{"compound": "GaS₂", "space_group": "P-1, triclinic", "system": "(010) slab, S-terminated, with S and 2 Ga beneath", "method": "r2SCAN+rVV10", "energy per unit area to cleave the crystal [meV/Å^2]": 18.5, "half the trace of the surface stress tensor (tensile positive) [N/m]": 0.2}